Computed values

At the rev-vdW-DF2 level, W3S2Se2Te2 (P3m1) (-1% isotropic strain within the (0001) plane) shows a volume per atom of 21.5 Å3/atom.
According to r2SCAN, Ac2RhSi3 (Fmmm) has a number of 6d electrons per actinium atom in filled states of 2.1, a centroid of the occupied Ac 6d PDOS (EF = 0) of -2.78 eV, a number of 5f electrons per actinium atom in filled states of 0.4, a centroid of the occupied Ac 5f PDOS (EF = 0) of -2.91 eV, a number of 4d electrons per rhodium atom in filled states of 8.4 and a centroid of the occupied Rh 4d PDOS (EF = 0) of -2.33 eV.